| crystal | space group | theory | heat of formation [eV per atom] |
|---|---|---|---|
| NH4MnBr3 | P63 | r2SCAN+U+rVV10 | -0.81 |